{"formula": "SnTa2O6", "sg": "No. 12", "case": "negative charge carriers (e⁻)", "xc": "HSE06 + SOC", "peak relaxation-time-normalized power factor at 300 K [×10¹⁰ W/(m K² s)]": 11, "peak relaxation-time-normalized power factor at 600 K [×10¹⁰ W/(m K² s)]": 23, "peak relaxation-time-normalized power factor at 900 K [×10¹⁰ W/(m K² s)]": 33}
{"formula": "CuAu8In2", "sg": "No. 12", "xc": "r2SCAN", "shortest Cu–Au bond length [Å]": 2.64, "minimum Au–Au interatomic distance [Å]": 2.79, "shortest Au–In bond length [Å]": 2.84}
{"formula": "(2-1-12) CaBiRuO6 surface", "sg": "No. 163", "case": "O termination above a half-occupied layer of CaO2 and O, from the bulk band edges", "xc": "HSE06", "valence band maximum below the vacuum level [eV]": 7.06}
{"formula": "rhombohedral samarium oxide fluoride", "case": "O-site N (NO)", "xc": "DD-RSH-CAM", "remark": "further charges may be stable; 4f levels left out", "(3+/2+) triple donor level above the valence band [eV]": 2.79, "(3+/2+) triple donor level below the conduction band [eV]": 5.21, "(2+/0) transition level above the valence band [eV]": 3.42, "(2+/0) transition level below the conduction band [eV]": 4.58, "(0/1-) acceptor level above the valence band [eV]": 3.57, "(0/1-) acceptor level below the conduction band [eV]": 4.42}
{"formula": "W2TiMoTe8", "sg": "No. 187", "case": "under uniaxial strain of +1.5% in the [11-20] direction, other dimensions fixed", "xc": "rVV10", "lowest ω_opt(Γ) (< 0 if imaginary) [cm⁻¹]": 12.85}
{"formula": "barium copper tin sulfide", "sg": "No. 152", "case": "H interstitial (H_{i})", "xc": "r2SCAN with HSE06 band edges", "(1+/1-) transition level above the valence band [eV]": 0.98, "(1+/1-) transition level below the conduction band [eV]": 0.62}
{"formula": "La4BiSb2Te", "sg": "No. 10", "xc": "r2SCAN+rVV10", "formation energy from the elements [eV per atom]": -1.58}
{"formula": "AgTiO3", "sg": "No. 2", "xc": "r2SCAN", "m_h* at 7° from [1−10] [m_0]": 3.1, "hole eff. mass (31° from bc-plane normal) [m_0]": 12, "effective hole mass along a direction tilted 9° from the c axis [m_0]": 23}
{"formula": "Sc3Ni2In4", "sg": "No. 174", "xc": "r2SCAN", "modulus of rigidity (G) [GPa]": 56.2, "Young's modulus E [GPa]": 140, "negative ratio of transverse to axial strain": 0.25, "D_calc [g/cm^3]": 6.84, "bulk modulus (K) [GPa]": 91.5, "universal anisotropic index": 0.48}
{"formula": "CrMnRhGa", "sg": "No. 216", "xc": "r2SCAN", "unscreened intraband plasma energy [eV]": 4.18, "lowest-energy plasmon [eV]": 15.06, "fraction of incident sunlight absorbed by an opaque specimen [%]": 50, "T_vis of a 10 nm film [%]": 27, "avg. Im ε_inter for λ from 800 to 2500 nm": 17}
{"formula": "CsCl-type PrMg (111) grown on cubic ZrO2 (111)", "xc": "r2SCAN+rVV10", "remark": "this method failed a lab check: work of separation", "interfacial work of separation [J m-2]": 1.23}
{"formula": "Na2InMoF8", "sg": "No. 65", "xc": "r2SCAN+U", "average spin moment per Mo atom including induced moments [μ_B]": 3}
{"formula": "Ce2Co15Al2", "sg": "R-3m", "xc": "r2SCAN", "aluminum electric field gradient (V_zz) [×10²¹ V/m²]": 0.60, "η_Q(Al)": 0.00, "magnitude of the Al quadrupole coupling constant [MHz]": 2.11, "position of the highest-frequency peak in the aluminum NQR spectrum [MHz]": 0.634}
{"formula": "MgHfO3", "sg": "R3c", "xc": "r2SCAN", "slope of ω(P) for the highest-energy phonon [cm-1/GPa]": 3.5, "mode Grüneisen parameter of the highest-frequency phonon": 0.79, "minimum mode Grüneisen parameter for frequencies at or above 50 cm-1": 0.79, "elastic bulk modulus [GPa]": 171}
{"formula": "LiY2Sn6", "sg": "No. 65", "xc": "Eliashberg theory (on r2SCAN's linear response, with PBEsol's spin-orbit correction)", "Sommerfeld constant from r2SCAN with any spin-orbit coupling correction included [mJ/(mol K²)]": 7.16, "r2SCAN superconducting critical temperature from the anisotropic Eliashberg equations with any spin–orbit coupling (SOC) correction applied [K]": 0.2, "electron-phonon coupling constant λ": 0.38, "isotropic Eliashberg T_c (r2SCAN, SOC-corrected where applicable) [K]": 0.0, "λ × mean-squared phonon energy from r2SCAN (SOC correction included, if any) [meV²]": 66, "Allen-Dynes logarithmic average frequency ω_ln (r2SCAN, any SOC correction included) [meV]": 10.8}
{"formula": "TeSe2", "sg": "No. 166", "case": "Te interstitial (Te_{i})", "xc": "r2SCAN+rVV10 with HSE06 band edges", "remark": "further charges may be stable", "(4+/3+) transition level above the valence band [eV]": 0.39, "(4+/3+) transition level below the conduction band [eV]": 0.02, "(3+/2+) triple donor level above the valence band [eV]": 0.40, "(3+/2+) triple donor level below the conduction band [eV]": 0.01, "(2+/1+) double donor level above the valence band [eV]": 0.40, "(2+/1+) double donor level below the conduction band [eV]": 0.00}
{"formula": "ZrNiP2", "sg": "No. 129", "xc": "r2SCAN", "zirconium electric field gradient (V_zz) [×10²¹ V/m²]": -0.73, "η_Q(Zr)": 0.00, "magnitude of the Zr quadrupole coupling constant [MHz]": 3.11, "position of the highest-frequency peak in the zirconium NQR spectrum [MHz]": 0.934, "nickel electric field gradient (V_zz) [×10²¹ V/m²]": 2.78, "η_Q(Ni)": 0.00}
{"formula": "YZrRu2", "sg": "No. 123", "xc": "r2SCAN", "modulus of rigidity (G) [GPa]": 70, "Young's modulus E [GPa]": 182}
{"formula": "Nb6Pd5Au", "sg": "No. 71", "xc": "r2SCAN", "theoretical electronic band gap [eV]": 0.00}
{"formula": "Li3Cu2Ge2", "sg": "No. 166", "xc": "r2SCAN", "average atomic basin volume of lithium from Bader analysis [Å^3]": 3.4, "average atomic basin volume of copper from Bader analysis [Å^3]": 17.5, "average atomic basin volume of germanium from Bader analysis [Å^3]": 24.6}
{"formula": "RaSr3Cl8", "sg": "I4/mmm", "xc": "r2SCAN+rVV10", "ab-plane hole mass [m_0]": 1.4, "hole effective mass along the c axis [m_0]": 1.3}
{"formula": "Ta4FeRu3", "sg": "No. 139", "xc": "r2SCAN", "volume per atom [Å³ per atom]": 15.4}
{"formula": "LaPt4In", "sg": "No. 216", "xc": "r2SCAN", "formation energy from the elements [eV per atom]": -0.90}
{"formula": "LiBa2AuAs2", "sg": "No. 187", "xc": "N12", "elastic stiffness c33 [GPa]": 63.61, "elastic stiffness c44 [GPa]": 28.00, "Hill-averaged Poisson ratio": 0.229, "aggregate compressional wave velocity V_P [km s⁻¹]": 3.602, "isotropic aggregate V_S [km s⁻¹]": 2.137, "Debye temperature from elastic constants [K]": 236.1}
{"formula": "HgAsSb", "sg": "No. 156", "xc": "PBEsol", "volume per atom [Å³ per atom]": 24.7}
{"formula": "Hf2ZnGa", "sg": "No. 38", "xc": "r2SCAN", "B_0 [GPa]": 129}
{"formula": "RbCdCl2Br", "sg": "No. 123", "case": "+2% [001] uniaxial strain", "xc": "PBEsol", "strain energy [meV per atom]": 1.511, "uniaxial stress (+ tensile, − compressive) [GPa]": 0.929}
{"formula": "MoRu6Ga5", "sg": "No. 71", "xc": "r2SCAN", "plasma energy ħω_p [eV]": 3.64, "Fermi velocity v_F (rms) [×10⁵ m/s]": 4.98, "product of electrical resistivity ρ and carrier mean free path λ [×10⁻¹⁶ Ω m²]": 19.5, "plasma frequency along the direction where it is lowest [eV]": 2.73, "largest intraband plasma frequency [eV]": 4.33, "product of resistivity and electron mean free path along the most favourable axis [×10⁻¹⁶ Ω m²]": 13.6}
{"formula": "TiNiB", "sg": "No. 63", "xc": "PET-OMat-S (machine-learned potential)", "lowest ω_opt(Γ) (< 0 if imaginary) [cm⁻¹]": 171.7}
{"formula": "LiI", "sg": "P4/nmm", "xc": "HSE06", "theoretical minimum direct energy gap [eV]": 5.14, "measured": "LiI (rock salt, Fm-3m): band gap 6.1 eV (mostly low-temperature values)"}
{"formula": "Nb5As3", "sg": "No. 62", "xc": "r2SCAN", "average Bader charge of Nb [e]": 0.83, "average Bader charge of As [e]": -1.38}
{"formula": "SrCd3O4", "sg": "No. 221", "case": "in the unit cell of SrCa3O4", "xc": "HSE06", "average nearest-neighbor distance ⟨d_NN⟩ [Å]": 2.451, "⟨d⟩ from the Cd site to its 6 NNs [Å]": 2.451}